DFT results

Compound & Symmetry & Theory & Remark & Result \\
\hline
Fe2MnPd3Ni2 & Amm2 & PBE & not the ground state & magnetic moment 11.95 μB per formula unit \\
CaC8O & Pmmm & r2SCAN+rVV10 & the magnetic order is undecided & magnetic moment 0.06 μB/formula unit \\
La$_2$O$_4$ & C2/m & r2SCAN+rVV10 & - & total magnetic moment per formula unit 0.00 μB \\
ZnSrGe$_2$ & Cmcm & r2SCAN & - & magnetic moment per formula unit 0.00 μB \\